{"compound": "aluminum fluoride", "space_group": "Pnma", "method": "DFT-r2SCAN", "unit cell volume (16 atoms) [Å³]": 158.2, "volume per atom [Å³]": 9.890}
{"compound": "Fe2Ni9Pb", "space_group": "P4/mmm", "method": "DFT-HSE06", "conventional cell volume [Å³]": 144.4, "number of formula units Z": 1}
{"compound": "C3Si5", "space_group": "P3m1", "method": "PET-MAD-S 1.6 (machine-learned potential)", "unit cell volume [Å³]": 98.26, "number of atoms in the cell": 8}
{"compound": "Ga2Al3As5", "space_group": "I-4m2", "method": "DFT-r2SCAN", "volume of the unit cell [Å³]": 456.8, "number of formula units Z": 2, "volume per atom [Å³]": 22.84}
{"compound": "CuAl5", "space_group": "Cmmm", "method": "EAM (force field)", "cell volume V (12 atoms) [Å³]": 172.5}
{"compound": "CaLa3Pt2Si2", "space_group": "P1", "method": "DFT-PBEsol", "unit-cell volume (16 atoms) [Å³]": 392.4}
{"compound": "antimony trioxide", "space_group": "Pnma", "method": "DFT-PBE", "volume of the conventional unit cell (20 atoms) [Å³]": 389.8, "volume per atom [Å³]": 19.49}
{"compound": "PbCa3O4", "space_group": "Pm-3m", "method": "DFT-HSE06", "unit cell volume [Å³]": 120.2, "number of formula units Z": 1}